Computed values

P-type carriers in K₃As (#194) was studied in r2SCAN+SOC (remark: The undoped crystal's own electrons and holes change the coefficient by 10 μV/K or more up to 10¹⁹ per cm³ at 600 K and up to 10²⁰ at 900 K, and the second set's often at heavier doping and lower temperature too. Those values, of which some even have their sign reversed, hang on the gap, and on giving electrons and holes the same relaxation time. r2SCAN usually makes a gap too narrow. HSE06 gives these bands a gap of 0.71 eV; The holes are so heavy that they may hop rather than move in bands, which the calculation assumes), where its Seebeck coefficient S at T = 300 K and doping concentration 1e+18 cm⁻³ equals 812 μV K⁻¹, its Seebeck coefficient S at T = 300 K and doping concentration 1e+19 cm⁻³ equals 614 μV K⁻¹, its Seebeck coefficient S at T = 300 K and doping concentration 1e+20 cm⁻³ equals 416 μV K⁻¹ and its Seebeck coefficient S at T = 300 K and doping concentration 1e+21 cm⁻³ equals 219 μV K⁻¹. CaAu₇Ga₂Sn₂ (#65) was studied in DFT-r2SCAN, where its reflectance at 450 nm equals 73 %, its reflectance at 550 nm equals 73 %, its reflectance at 633 nm equals 74 % and its reflectance at 650 nm equals 74 %. Within DFT-r2SCAN, the (110) facet of C15 Laves phase CeIr₂ (outermost layer half a layer of CeIr, subsurface Ir) is found to have a m_loc of the uppermost Ce sites of 0.85 Bohr magnetons. Within DFT-r2SCAN, Ca2HfSnO6 (P21/c) (at 600 K) is found to have a 3rd-order/2nd-order force ratio in percent for thermal displacements with classical statistics of 21, a 100 × τ_4ph⁻¹/τ_total⁻¹ for heat-carrying modes of 14 and a percentage contribution of tunneling to thermal conductivity of 24. The (010) facet of alpha-Sr₂V₂O₇ (#2) (outermost layer O, subsurface 2 O, from the bulk band edges) was studied in DFT-r2SCAN, where its surface IP equals 7.76 eV. rutile GeO₂ (#136) was studied in HSE12s, where its softest optical mode frequency at q = 0 (negative if unstable) equals 181.1 1/cm. V₁₂NiPt₃ (#47) was studied in DFT-r2SCAN, where its Ni-site Vzz equals -0.28 ×10²¹ V/m², its EFG asymmetry (Ni) equals 0.95, its magnitude of the Ni quadrupole coupling constant equals 1.10 MHz and its highest nuclear quadrupole resonance frequency of nickel equals 0.628 MHz. Within r2SCAN+SOC, rhombohedral BaBiO3 (R-3) (remark: The undoped crystal's own electrons and holes change the coefficient by 10 μV/K or more up to 10¹⁸ per cm³ at 300 K, up to 10²⁰ at 600 K and up to 10²⁰ at 900 K, and the second set's often at heavier doping and lower temperature too. Those values, of which some even have their sign reversed, hang on the gap, and on giving electrons and holes the same relaxation time. r2SCAN usually makes a gap too narrow. HSE06 gives these bands a gap of 0.67 eV) is found to have an intrinsic Seebeck coefficient along the a axis at 300 K of -187 μV K⁻¹, an intrinsic Seebeck coefficient along the a axis at 600 K of -98 μV K⁻¹, an intrinsic Seebeck coefficient along the a axis at 900 K of -74 μV K⁻¹, a c-axis Seebeck coefficient αc (undoped, T = 300 K) of -108 μV K⁻¹, a c-axis Seebeck coefficient αc (undoped, T = 600 K) of -50 μV K⁻¹ and a c-axis Seebeck coefficient αc (undoped, T = 900 K) of -42 μV K⁻¹.